DFT results

According to r²SCAN+rVV10, PaY2Rb2Te6 (space group C2/m, No. 12) has a cell volume V of 878.5 Å³ and a number of atoms in the cell of 22. According to DFT (r2SCAN), ScAgSe2 (space group P3m1, No. 156) has a cell volume V of 95.36 Å³ and a number of formula units Z of 1. At the DFT (r2SCAN) level, InPt8 (space group I4/mmm, No. 139) shows a cell volume of 282.1 Å³, a number of atoms in the cell of 18 and a volume per atom of 15.67 Å³. At the r²SCAN+rVV10 level, K2ReN3 (space group Cmcm) shows a cell volume (Z = 4) of 479.8 Å³. At the vdW-DF2 level, PtS2 (space group R-3m) shows a volume of the conventional unit cell (hexagonal axes, Z = 3) of 209.9 Å³. At the r²SCAN+rVV10 level, PtSe2 (space group R-3m) shows a unit-cell volume (hexagonal axes, 9 atoms) of 203.8 Å³. At the DFT (r2SCAN) level, Pd4La2Sb3As (space group P-4m2, No. 115) shows a unit-cell volume of 222.0 Å³ and a number of atoms in the cell of 10. According to DFT (r2SCAN), PdCdSm2O6 (space group P21/c, No. 14) has a unit cell volume (Z = 2) of 257.2 Å³ and a volume per atom of 12.86 Å³. At the DFT (r2SCAN) level, AgCaLiC4 (space group Cm, No. 8) shows a cell volume V (14 atoms) of 237.0 Å³. At the DFT-PBEsol level, Al2GaP3 (space group P31m, No. 157) shows a volume of the conventional unit cell of 244.2 Å³, a number of formula units Z of 2 and a volume per atom of 20.35 Å³. According to PET-OMAD-S (machine-learned potential), GaCu8Ca4GeAs6 (space group I-42m, No. 121) has a unit cell volume of 681.1 Å³ and a number of atoms in the cell of 40. According to DFT (r2SCAN), B1 sodium bromide has a cell volume V of 208.7 Å³, a number of atoms in the cell of 8 and a volume per atom of 26.09 Å³. At the r²SCAN+rVV10 level, Al4NiRh2Ru (space group P4mm, No. 99) shows a cell volume of 102.3 Å³ and a number of atoms in the cell of 8. According to DFT (LDA), BiSbTe3 (space group C2/m, No. 12) has a cell volume V (Z = 4) of 627.8 Å³ and a volume per atom of 31.39 Å³. According to PET-OMAD-S (machine-learned potential), InAlTl2Se4 (space group I-42m, No. 121) has a cell volume of 420.2 Å³, a number of atoms in the cell of 16 and a volume per atom of 26.26 Å³. According to DFT-PBEsol, CrAlB3 (space group Cm) has a cell volume (10 atoms) of 89.46 Å³. According to DFT (r2SCAN), EuYB2O6 (space group R-3, No. 148) has a conventional cell volume (hexagonal axes) of 368.1 Å³ and a number of atoms in the cell of 30. At the vdW-DF-cx level, Ba2CuCd (space group P63/mmc) shows a unit-cell volume of 304.8 Å³ and a number of atoms in the cell of 8. At the DFT (r2SCAN) level, In4Rh3 (space group R-3m, No. 166) shows a cell volume V (hexagonal axes) of 384.3 Å³ and a number of atoms in the cell of 21. At the DFT (r2SCAN) level, HgNi7 (space group Fm-3m, No. 225) shows a unit cell volume of 375.0 Å³ and a number of atoms in the cell of 32. According to Tersoff (force field), hexagonal diamond silicon has a conventional cell volume of 80.14 Å³, a number of atoms in the cell of 4 and a volume per atom of 20.04 Å³. According to DFT (r2SCAN), Pd8Fe3 (space group C2/m, No. 12) has a unit cell volume of 315.5 Å³ and a number of atoms in the cell of 22. According to DFT-PBE, OsWB (space group Pnma, No. 62) has a conventional cell volume of 145.7 Å³ and a number of formula units Z of 4. At the DFT-PBEsol level, Si5GeC2Sn2 (space group Imm2, No. 44) shows a cell volume V of 364.7 Å³ and a number of formula units Z of 2.